| compound | space group | functional | result |
|---|---|---|---|
| Cu₅AgAl₆ | P2/m | r²SCAN | absorptive part of the interband relative permittivity at 3 eV 14; absorptive part of the interband relative permittivity at 5 eV 5.9 |
| EuAg₄In₈ | I4/mmm | r²SCAN | absorptive part of the interband relative permittivity at 3 eV 10; absorptive part of the interband relative permittivity at 5 eV 2.5 |
| BaNiCuSi | P3̄m1 | r²SCAN | absorptive part of the interband relative permittivity at 0.5 eV 23; absorptive part of the interband relative permittivity at 0.75 eV 17; absorptive part of the interband relative permittivity at 1 eV 21; absorptive part of the interband relative permittivity at 1.25 eV 15; absorptive part of the interband relative permittivity at 1.5 eV 16; absorptive part of the interband relative permittivity at 2 eV 11 |
| Ca2Au4ZnGe3 | P-4m2 | r²SCAN | absorptive part of the interband relative permittivity at 3 eV 11; absorptive part of the interband relative permittivity at 5 eV 7.1 |
| Sr2IrPtZn6 | Fm-3m | r²SCAN | absorptive part of the interband relative permittivity at 0.5 eV 3.6; absorptive part of the interband relative permittivity at 0.75 eV 2.9; absorptive part of the interband relative permittivity at 1 eV 4.0; absorptive part of the interband relative permittivity at 1.25 eV 4.6; absorptive part of the interband relative permittivity at 1.5 eV 5.1; absorptive part of the interband relative permittivity at 2 eV 6.9 |
| stannite-type Cu₂ZnSnSe₄ | - | r²SCAN | absorptive part of the interband relative permittivity at 0.5 eV 3.8; absorptive part of the interband relative permittivity at 0.75 eV 3.8; absorptive part of the interband relative permittivity at 1 eV 4.9; absorptive part of the interband relative permittivity at 1.25 eV 7.1; absorptive part of the interband relative permittivity at 1.5 eV 6.4; absorptive part of the interband relative permittivity at 2 eV 3.7 |
| La₃Pd₈Ag | R3m | r²SCAN | absorptive part of the interband relative permittivity at 0.5 eV 59; absorptive part of the interband relative permittivity at 0.75 eV 42; absorptive part of the interband relative permittivity at 1 eV 37; absorptive part of the interband relative permittivity at 1.25 eV 28; absorptive part of the interband relative permittivity at 1.5 eV 29; absorptive part of the interband relative permittivity at 2 eV 19 |
| Y3Au2Zn4 | C2/m | r²SCAN | absorptive part of the interband relative permittivity at 3 eV 5.5; absorptive part of the interband relative permittivity at 5 eV 7.9 |
| LaCu₂Zn | Pnma | r²SCAN | absorptive part of the interband relative permittivity at 3 eV 10; absorptive part of the interband relative permittivity at 5 eV 6.5 |
| HfTa₅ | Cmmm | r²SCAN | absorptive part of the interband relative permittivity at 3 eV 13; absorptive part of the interband relative permittivity at 5 eV 14 |
| TaPd2Te3 | P21/m | r2SCAN+rVV10 | absorptive part of the interband relative permittivity at 3 eV 13; absorptive part of the interband relative permittivity at 5 eV 8.1 |
| TaNb₅C₆ | C2/m | r²SCAN | absorptive part of the interband relative permittivity at 0.5 eV 34; absorptive part of the interband relative permittivity at 0.75 eV 30; absorptive part of the interband relative permittivity at 1 eV 11; absorptive part of the interband relative permittivity at 1.25 eV 8.2; absorptive part of the interband relative permittivity at 1.5 eV 8.6; absorptive part of the interband relative permittivity at 2 eV 9.1 |
| LaIr₂Ge₂ | P4/nmm | r²SCAN | absorptive part of the interband relative permittivity at 3 eV 13; absorptive part of the interband relative permittivity at 5 eV 10 |
| Cu6Au2Ga | C2/m | r²SCAN | absorptive part of the interband relative permittivity at 3 eV 8.0; absorptive part of the interband relative permittivity at 5 eV 5.2 |
| TiAuZn | P6̄2m | r²SCAN | absorptive part of the interband relative permittivity at 3 eV 11; absorptive part of the interband relative permittivity at 5 eV 12 |
| Co₂Zn | I4/mmm | r²SCAN | absorptive part of the interband relative permittivity at 0.5 eV 49; absorptive part of the interband relative permittivity at 0.75 eV 28; absorptive part of the interband relative permittivity at 1 eV 19; absorptive part of the interband relative permittivity at 1.25 eV 20; absorptive part of the interband relative permittivity at 1.5 eV 24; absorptive part of the interband relative permittivity at 2 eV 23 |